According to DFT (r2SCAN), Pd4Cu3Si(114) surface in I4/mmm has a workfunction of 4.88 eV. According to DFT (r2SCAN), RbK3(O2)4 in I4/mmm has a hull distance of 32 meV per atom, a cohesion energy of 3.08 eV atom⁻¹ and a D_calc of 2.40 g/cc. At the DFT (r2SCAN) level, Zr2Ta2NbCo in C2/m (-1% uniaxial strain along [001]) shows a V/N of 18.6 Å^3/atom. According to r2SCAN+U, CrTa2O5N in C2/m has a largest on-site spin moment (sphere-integrated) of 2.45 μB.